First-principles data

Within r2SCAN+U, PuSr2Rb3O6 (C2/m) is found to have a theoretical smallest direct gap of 1.92 eV and a theoretical energy gap including spin-orbit interaction of 1.93 eV.

Within HSE06, C7H8N2O3S (P-1) is found to have a theoretical smallest direct gap of 4.56 eV and a theoretical energy gap including spin-orbit interaction of 4.52 eV.

KZn4B3O9 (P2/c) (on the r2SCAN structure) was studied in r2SCANh, where its theoretical smallest direct gap equals 4.40 eV.

Within HSE06, VMgRb2F6 (Fm-3m) is found to have a theoretical smallest direct gap of 4.48 eV.